KAsO2 in Pbcm by DFT-r2SCAN -> gap slope with pressure -117 meV/GPa, calculated gap slope with log volume 2.50 eV, hydrostatic bulk modulus 21.5 GPa
Ca2CuRuO6 in P2_1/c by DFT-r2SCAN -> gap slope with pressure 9.5 meV/GPa, calculated gap slope with log volume -1.56 eV, calculated least direct gap slope with log volume -1.11 eV, log moment slope with log volume -0.05, hydrostatic bulk modulus 164 GPa
KCu2H3S2O10 in C2/m by DFT-r2SCAN -> gap slope with pressure -13.6 meV/GPa, calculated gap slope with log volume 0.71 eV, calculated least direct gap slope with log volume 0.74 eV, log moment slope with log volume 0.03, hydrostatic bulk modulus 52.0 GPa
Sr4CaAu2O8 in I4/mmm by DFT-r2SCAN -> gap slope with pressure 3.8 meV/GPa, calculated gap slope with log volume -0.39 eV, calculated least direct gap slope with log volume -0.39 eV, hydrostatic bulk modulus 102 GPa